Compound & Symmetry & System & Functional & Remark & Result \\
\hline
Ta$_{6}$O$_{19}$Te$_{2}$ & P6$_{3}$/m & vacant Te site & DFT-HSE06 & - & transition level above valence band (+2/0) 1.67 eV; transition level below conduction band (+2/0) 2.66 eV; transition level above valence band (0/-2) 1.68 eV; transition level below conduction band (0/-2) 2.65 eV; transition level above valence band (-2/-4) 2.17 eV; transition level below conduction band (-2/-4) 2.17 eV \\
CuF3 & R-3c & -1.2% biaxial strain in the (10-10) plane & WC & - & lowest optical phonon at the zone centre (negative if imaginary) 152.4 cm⁻¹ \\
Re$_{2}$TaWTe$_{8}$ & Imm2 & - & rev-vdW-DF2 & doubtful: the average over energy may be far from the value at the Fermi level itself, and can even change the other way & density of states within about 0.4 eV of the Fermi level 0.600 states/eV per atom \\
Ag$_{2}$Fe$_{3}$HfAs$_{4}$ & P2$_{1}$/c & - & r2SCAN+rVV10 & - & density 9.14 g/cm³; energy above competing phases 100 meV/atom; cohesive energy 4.22 eV/atom; states at Fermi level 0.28 per eV per atom \\